Computed values

Within TM, Mn2Rh3As (P-3m1) is found to have a unit cell volume of 82.67 Å³, a number of formula units Z of 1 and a volume per atom of 13.78 Å³. Within WC, LuAgO₂ (P6₃/mmc) is found to have a cell volume V (8 atoms) of 123.3 Å³ and a volume per atom of 15.41 Å³. ReRu₂Rh₂Ir₃ (Cmmm) was studied in GGA-PBE, where its unit cell volume (Z = 2) equals 227.4 Å³ and its volume per atom equals 14.21 Å³. Within r²SCAN, ScP₃O₉ (R32) is found to have a conventional cell volume (hexagonal axes) of 525.7 Å³, a number of atoms in the cell of 39 and a volume per atom of 13.48 Å³. Within r2SCAN+rVV10, Cr₄Se₃S₃ (Cmc2₁) is found to have a unit cell volume of 737.6 Å³, a number of formula units Z of 4 and a volume per atom of 18.44 Å³. BeMnF₄ (I4₁/a) was studied in r2SCAN+U, where its unit-cell volume (Z = 4) equals 235.4 Å³. Sr₃TeO₄Br₂ (Amm2) was studied in r²SCAN, where its unit-cell volume (Z = 2) equals 429.0 Å³ and its volume per atom equals 21.45 Å³. Within r²SCAN, Y3MgN (Pm-3m) is found to have a unit cell volume (5 atoms) of 116.2 Å³. 6H-CdI₂ (P3̄m1) was studied in LDA, where its unit cell volume (9 atoms) equals 289.4 Å³. Cs₂RbTaO₈ (I4̄2m) was studied in LDA, where its volume of the unit cell (Z = 2) equals 399.6 Å³. Within PET-OMat-S (machine-learned potential), HfNbSn (I4mm) is found to have a conventional cell volume of 123.5 Å³ and a number of atoms in the cell of 6. Within GFN1-xTB (tight binding), 4H-Cu (P63/mmc) is found to have a conventional cell volume of 55.92 Å³ and a number of atoms in the cell of 4.